Simulation summary

Within DFT (PBEsol), the (001) surface of LaCoGe2 (space group Cmcm) (10.5 Å film) is found to have a density of electronic states g(E) within roughly 0.2 eV on either side of the Fermi level of 0.785 states/eV per atom, an electron spin polarization in an energy window around EF of -23.07 % and a maximum site-projected spin moment of 0.798 μ_B.
ordered Sr0.25Ca0.75TiO3 (space group Pm, No. 6) was studied in r²SCAN shifted to the HSE06 gap, where its refractive index n (λ → ∞) equals 2.22, its high-frequency relative permittivity equals 4.93, its n at 589 nm equals 2.30, its long-wavelength Δn equals 0.009, its Δn at 589 nm equals 0.011 and its Vd equals 20.
Al8Ni6Mg (space group R-3, No. 148) was studied in r2SCAN meta-GGA, where its principal component of the electric field gradient at the magnesium site equals 3.04 ×10²¹ V/m², its Mg quadrupolar asymmetry parameter ηQ equals 0.00, its size of the Mg NMR quadrupolar coupling CQ equals 14.6 MHz, its highest pure quadrupole resonance frequency of magnesium equals 4.38 MHz, its principal component of the electric field gradient at the nickel site equals 1.21 ×10²¹ V/m² and its Ni quadrupolar asymmetry parameter ηQ equals 0.94.
Within r2SCAN meta-GGA, MgAg2F4 (space group Cmmm, No. 65) is found to have a hole mass along the b-axis of 2.6 m0 and an effective hole mass parallel to a of 6.3 m0.
IrRhCaO6 (space group P-31c, No. 163) was studied in r2SCAN meta-GGA, where its splitting between the top valence band and the next same-spin band equals 0.00 eV.
Within HSE06 hybrid DFT, an interstitial H atom in MgCu2SiSe3S (space group Cm, No. 8) is found to have a charge-state transition level (1+/1−) referenced to the VBM of 0.99 eV and a charge-state transition level (1+/1−) under the CBM of 1.23 eV.
a GaAg2Mg(100) slab (space group Fm-3m, No. 225) (top layer half a layer of Ag, then MgGa) was studied in r2SCAN meta-GGA, where its direction-averaged surface stress (tensile positive) equals 1.1 N/m.
Within DFT (PBEsol), InCa4O5 (space group I4/m, No. 87) is found to have a ρ_calc of 4.27 g/cc, an energy above the convex hull of competing phases of 98 meV/atom and an electronic density of states at the Fermi level N(EF) of 0.09 per eV per atom.
Within r²SCAN shifted to the HSE06 gap, Na2YbMoO8P (space group Ibca, No. 73) is found to have a refractive index n (λ → ∞) of 1.64, a high-frequency relative permittivity of 2.69, a n at 589 nm of 1.65, a long-wavelength Δn of 0.041, a Δn at 589 nm of 0.044 and a Vd of 68.
a rhombohedral RbPrSe2 (0001)/hexagonal BN (0001) junction was studied in r²SCAN+rVV10 with HSE06 band edges (remark: 4f levels left out), where its valence band offset of RbPrSe2 with respect to BN equals 4.36 eV and its conduction band offset of RbPrSe2 with respect to BN equals 1.35 eV.
Within r²SCAN+rVV10, BiBa5As2 (space group I4/mcm, No. 140) is found to have a Bader partial charge averaged over Ba sites of 1.16 e, a Bader partial charge averaged over Bi sites of -1.92 e and a Bader partial charge averaged over As sites of -1.85 e.
Co on the Nb site in baddeleyite-type niobium oxynitride was studied in r²SCAN with HSE06 band edges (remark: further charges may be stable), where its unpaired-spin count for q = -1 equals 1 and its unpaired-spin count for q = -3 equals 3.